{"compound": "RhNb6Ta3", "space_group": "#11", "method": "r2SCAN", "hull distance [meV atom⁻¹]": 37, "E_coh per atom [eV per atom]": 6.91, "total DOS at the Fermi energy [per eV per atom]": 0.92, "Sommerfeld constant without mass enhancement [mJ/(mol K²)]": 21.7, "density [g/cc]": 11.39, "ΔE_f with SOC [eV per atom]": -0.126}
{"compound": "MgPd3As", "space_group": "C2/m", "method": "r2SCAN", "hull distance [meV atom⁻¹]": 28, "E_coh per atom [eV per atom]": 3.91, "total DOS at the Fermi energy [per eV per atom]": 0.38, "Sommerfeld constant without mass enhancement [mJ/(mol K²)]": 4.45, "density [g/cc]": 8.90}
{"compound": "SnAuTl2I6", "space_group": "#146", "method": "r2SCAN+rVV10", "hull distance [meV atom⁻¹]": 82, "E_coh per atom [eV per atom]": 2.49, "total DOS at the Fermi energy [per eV per atom]": 0.14, "Sommerfeld constant without mass enhancement [mJ/(mol K²)]": 3.2, "density [g/cc]": 6.32, "ΔE_f with SOC [eV per atom]": -0.368}
{"compound": "TiCr2AlC2 (chromium titanium aluminum carbide)", "space_group": "#194", "system": "-1% uniaxial strain along [0001]", "method": "PBEsol+DMFT", "γ_el [mJ/(mol K²)]": 17.082}